DFT results

At the r²SCAN level, SrB5O7F3 [No. 36] shows a maximum thin-film energy harvesting figure of merit of 1.0 GPa.